Laboratory data

YCo5 (CaCu5 type, P6/mmm, 6 atoms per cell) | measured | conventional cell volume 83.96 Å³, or 13.99 Å³ per atom